Computed values

Ca3In3PtSi2 in P-62m, #189; r2SCAN; hull distance: 83 meV per atom; cohesion energy: 3.84 eV/atom; DOS(E_F): 0.26 per eV per atom; bare linear specific-heat coefficient γ_b: 5.58 mJ/(mol K²); mass per unit volume: 5.87 g/cm3; ΔE_f with SOC: -0.671 eV/atom
SSnY2 in R-3m, #166; r2SCAN; hull distance: 89 meV per atom; cohesion energy: 5.12 eV/atom; DOS(E_F): 0.38 per eV per atom; bare linear specific-heat coefficient γ_b: 3.60 mJ/(mol K²); mass per unit volume: 5.32 g/cm3; ΔE_f with SOC: -1.505 eV/atom
CrCu4Te4 in I-42m, #121; r2SCAN; hull distance: 85 meV per atom; cohesion energy: 3.25 eV/atom; DOS(E_F): 0.42 per eV per atom; bare linear specific-heat coefficient γ_b: 9.00 mJ/(mol K²); mass per unit volume: 6.44 g/cm3; ΔE_f with SOC: -0.114 eV/atom
MgIn12Bi3 in P4/mmm; r2SCAN; cohesion energy: 2.31 eV/atom; DOS(E_F): 0.44 per eV per atom; bare linear specific-heat coefficient γ_b: 16.6 mJ/(mol K²); mass per unit volume: 7.67 g/cm3; ΔE_f with SOC: 0.026 eV/atom